Task: estimate the r²SCAN result for Np1 Ru2 Si2 (#139).
Answer: total magnetic moment 0.00 μB per formula unit

Q: What does HISS give for K2NiF4-type La2NiO4?
A: The magnetic moment is 0.00 μB per formula unit.

Task: estimate the PBEsol+SOC result for Fe1 Pd5 Ru2 (#139) (remark: not the ground state).
Answer: total magnetic moment 3.66 μB/formula unit

Q: What does r²SCAN give for Ta5Al3 (P-4m2)?
A: The total magnetic moment per formula unit is 0.00 μB.

Task: estimate the B3LYP result for sodium dichromate (Na2Cr2O7) (#12).
Answer: net moment per formula unit 0.00 μB

Task: estimate the r²SCAN result for Ti2WAu (Fm-3m).
Answer: total magnetic moment 0.00 μB per formula unit

Task: estimate the r²SCAN result for sodium hydrosulfide (NaSH) (#11).
Answer: magnetic moment 0.00 μB/formula unit

Task: estimate the r²SCAN result for Ti3Ga2C2 (P-3m1).
Answer: magnetic moment per formula unit 0.00 μB